Calculated properties

hybrid DFT (HSE06) gives MgAs2 in I4122, No. 98 a calculated band gap of 1.49 eV.

DFT (r2SCAN) predicts that ThUC2 in R-3m has a calculated band gap of 0.00 eV.

r²SCAN+D3(BJ) predicts that Pt2Hf2S3Se5 in P3m1, No. 156 (external pressure of 8 GPa) has a calculated band gap of 0.00 eV.

r²SCAN+rVV10 predicts that Ra2TeF2 in I4/mmm has a calculated band gap of 2.89 eV.

hybrid DFT (HSE06) gives Cr2ScYO6 in R3, No. 146 a calculated band gap of 4.61 eV.

hybrid DFT (HSE06) gives NbSc6O12 in R-3, No. 148 a calculated band gap of 0.00 eV.

DSH predicts that AgBC4P4 in P-43m has a calculated band gap of 5.08 eV.

rev-vdW-DF2 gives TaSi5CGe5 in P3m1, No. 156 a calculated band gap of 0.00 eV.

hybrid DFT (HSE06) predicts that K2Se (potassium selenide) in Fdd2, No. 43 has a calculated band gap of 2.79 eV.

hybrid DFT (HSE06) predicts that NpBr2F in R3m, No. 160 has a calculated band gap of 3.27 eV.

hybrid DFT (HSE06) predicts that NaTlCrO4 in P21/m has a calculated band gap of 3.80 eV.

hybrid DFT (HSE06) predicts that V4MnO12 in C2, No. 5 has a calculated band gap of 2.86 eV.

DFT (r2SCAN) predicts that La2(SO4)3 (lanthanum sulfate) in C2/c, No. 15 has a calculated band gap of 5.14 eV.

MS2 gives V4SnN2Se in P-6m2 a calculated band gap of 0.00 eV.

PBEsol+D3(BJ) predicts that CdH2 in P42/mnm, No. 136 has a calculated band gap of 0.51 eV.

DFT (r2SCAN) gives GaRhFeTa in F-43m, No. 216 a calculated band gap of 0.00 eV.

DFT (r2SCAN) gives Ga2Ba6O in P21/c, No. 14 a calculated band gap of 0.00 eV.

DFT (r2SCAN) gives Sr2(SeO4)F2 in C2/c a calculated band gap of 4.84 eV.

hybrid DFT (HSE06) predicts that ordered Zn0.5Cd0.5Sb4 in P-1, No. 2 has a calculated band gap of 0.00 eV.

DFT (r2SCAN) predicts that ordered MgS0.25Te0.75 in Cm, No. 8 (+1% biaxial strain parallel to (001)) has a calculated band gap of 2.50 eV.

hybrid DFT (HSE06) predicts that SrLiSbS3 in P21/c, No. 14 has a calculated band gap of 2.48 eV.

DFT (r2SCAN) predicts that CePd5Ge3 in Pnma has a calculated band gap of 0.00 eV.

DFT (r2SCAN) gives SnSrCs2I6 in P21/c, No. 14 a calculated band gap of 3.06 eV.

hybrid DFT (HSE06) gives Sc2GaN3 in Cmcm, No. 63 (under biaxial strain of +3% in the (100) plane, other dimensions fixed) a calculated band gap of 2.23 eV.